Computed values

r²SCAN+U gives SrGaMoO5 (C2/c) a D_calc of 5.13 g/cc.
a learned potential predicts that gallium-silicon-tellurium-selenium glass (13 at.% Ga, 16 at.% Si, 56.1 at.% Te and 14.9 at.% Se) has a mass density ρm of 4.610 g/cc, a number density of atoms of 28.646 atoms/nm³ and an average CN of 2.680.
HSE06 hybrid DFT gives HfMoN2 (Pnma) a D_calc of 11.72 g/cc and a formation energy ΔEcp relative to the most competing phases of -1 meV atom⁻¹.
r²SCAN+rVV10 gives Bi2ZnFeTe5 (P-1) a D_calc of 6.85 g/cc, a formation energy ΔEcp relative to the most competing phases of 35 meV atom⁻¹ and a cohesive energy of 2.95 eV atom⁻¹.